r2SCAN+rVV10 run on Mo0.75Nb0.25Se2 (space group R3m), random alloy finished: mean absolute spin magnetic moment within Mo atomic spheres = 0.05 μB, mean absolute spin magnetic moment within Nb atomic spheres = 0.12 μB